DFT results

| Crystal | Symmetry | System | Method | Remark | Result |
|---|---|---|---|---|---|
| θ-Al2O3 | C2/m | N on O's site | hybrid DFT (HSE06) | - | (-1/0) defect level above the top of the valence band 2.65 eV; (-1/0) defect level below the bottom of the conduction band 3.92 eV |
| AlN glass | - | Cu interstitial defect (Cuᵢ), site-averaged | hybrid DFT (HSE06) | this method failed its lab check in oxides; a learned potential made the glass | (+1/+2) defect level above the top of the valence band 0.44 eV; (+1/+2) defect level below the bottom of the conduction band 3.08 eV; (0/+1) defect level above the top of the valence band 2.96 eV; (0/+1) defect level below the bottom of the conduction band 0.56 eV; (-1/0) defect level above the top of the valence band 2.79 eV; (-1/0) defect level below the bottom of the conduction band 0.73 eV |
| Sc₂Se₃O₉ | P6₃/m | C substitutional on O (C_{O}), Wyckoff site 12i, x = 0.17, y = 0.75, z = 0.58 | r2SCAN with HSE06 band edges | further charges may be stable | (-2/-1) defect level above the top of the valence band 3.80 eV |
| HfO₂ | Pca2₁ | Au interstitial defect (Auᵢ) | r2SCAN with HSE06 band edges | further charges may be stable | (+3/+4) defect level above the top of the valence band 0.39 eV; (+3/+4) defect level below the bottom of the conduction band 5.69 eV; (+1/+3) defect level above the top of the valence band 1.62 eV; (+1/+3) defect level below the bottom of the conduction band 4.46 eV; (-1/+1) defect level above the top of the valence band 3.28 eV; (-1/+1) defect level below the bottom of the conduction band 2.80 eV |
| ZnAgPO₄ | P2₁/c | Mn substitutional on Zn (Mn_{Zn}) | r2SCAN with HSE06 band edges | further charges may be stable | (0/+1) defect level above the top of the valence band 0.96 eV; (0/+1) defect level below the bottom of the conduction band 2.64 eV |
| 27R-SiC | R3m | Li interstitial defect (Liᵢ) | r2SCAN with HSE06 band edges | - | (0/+1) defect level above the top of the valence band 2.86 eV; (0/+1) defect level below the bottom of the conduction band 0.06 eV |